Calculated properties

formula	symmetry	functional	refractive index in PBEsol	birefringence in PBEsol
orthorhombic K₂PtS₂	Immm, #71	PBEsol, on the structure from r²SCAN+rVV10, of the electrons alone	2.354	0.933